| compound | symmetry | method | result |
|---|---|---|---|
| AuRbTe | #51 | r2SCAN | unit cell volume (Z = 2) 236.6 Å³ |
| NaGaSe2S | Cm | WC | unit-cell volume 234.1 Å³; number of atoms in the cell 10; volume per atom 23.41 Å³ |
| BeCl4Cu2 | #121 | PET-OMat-S+D3(BJ) (machine-learned potential) | unit cell volume (14 atoms) 271.0 Å³ |
| Cd2Cl3I3 | #5 | PBEsol | unit cell volume 672.7 Å³; number of atoms in the cell 16; volume per atom 42.05 Å³ |
| AlTh | #63 | r2SCAN+SOC | volume of the unit cell (Z = 4) 214.2 Å³; volume per atom 26.77 Å³ |
| ferrite (Fe) | - | PBE | unit cell volume 22.97 Å³; number of atoms in the cell 2 |
| GaSnTi6 | #25 | r2SCAN | unit-cell volume 136.8 Å³; number of atoms in the cell 8 |
| CLuRu3 | #221 | LDA | conventional cell volume (5 atoms) 66.54 Å³ |
| HfNbRuZn | #139 | HISS | unit cell volume (Z = 4) 263.6 Å³ |
| CsCl-type SmCd | Pm-3m | r2SCAN | conventional cell volume 54.54 Å³; number of formula units Z 1; volume per atom 27.27 Å³ |
| NaMn2PN4 | I-42m | r2SCAN | cell volume 168.3 Å³; number of formula units Z 2 |
| FeSbSe3 | #161 | PBEsol | volume of the conventional unit cell (hexagonal axes, 30 atoms) 663.3 Å³ |
| Cu4La3Pd4 | #71 | r2SCAN | volume of the unit cell 428.7 Å³; number of atoms in the cell 22 |
| LaMoO4 | #15 | r2SCAN+U | volume of the unit cell (Z = 4) 330.2 Å³ |
| I6InPbSc | #149 | HSE06 | unit cell volume (9 atoms) 408.2 Å³; volume per atom 45.35 Å³ |
| NaAsS2 | C2/c | r2SCAN | volume of the conventional unit cell (Z = 4) 361.6 Å³ |